Simulation summary

- NiIrO4 [I41md]: r2SCAN meta-GGA E_f -1.0 eV per atom
- MgZr5Zn3 [#193]: r2SCAN meta-GGA E_f -0.2 eV per atom
- RhPd2Zn5 [#139]: r2SCAN meta-GGA E_f -0.5 eV per atom
- NiTiF6 [#148]: r2SCAN+rVV10 E_f -3.2 eV per atom
- Rb4K4SeS3 [#6]: optB88-vdW (remark: doubtful: it includes the strain energy of another functional's geometry) E_f -1.3 eV per atom
- YPtAg [Cmcm]: r2SCAN meta-GGA E_f -0.9 eV per atom
- Ag2Sn3GeTe6 [C2/m]: DFT (PBEsol) E_f -0.2 eV per atom
- Zn4STe3 [#38]: PET-OMat-S (machine-learned potential) E_f -0.5 eV per atom
- Ca4Pd3PtIn2 [#1]: r2SCAN+SOC (remark: doubtful: it includes the strain energy of another functional's geometry) E_f -0.8 eV per atom
- Pt4Ni3Ga [I4/mmm]: PET-OMat-S (machine-learned potential) E_f -0.3 eV per atom
- LiGaHfBr6 [#163]: r2SCAN+rVV10 E_f -1.4 eV per atom
- beta-LiZnPO4·H2O: r2SCAN meta-GGA E_f -1.9 eV per atom
- PbO [#26]: r2SCAN+rVV10 E_f -1.2 eV per atom; vs expt.: PbO (litharge, P4/nmm): formation enthalpy = -217.3 kJ/mol, or -1.126 eV/atom (298 K)
- SrGd2O4 [#62]: r2SCAN meta-GGA E_f -3.5 eV per atom
- SrCa4Rh [#71]: r2SCAN meta-GGA E_f -0.2 eV per atom
- PbPtPuO6 [#163]: r2SCAN meta-GGA E_f -1.6 eV per atom